r2SCAN run on alpha-strontium monouranate, temperature: 600 K finished: a-axis lattice thermal conductivity of a single 100 nm grain = 3.6 W/(m·K), b-axis lattice thermal conductivity of a single 100 nm grain = 3.6 W/(m·K), intragrain lattice thermal conductivity along c for a grain size of 100 nm = 3.4 W/(m·K)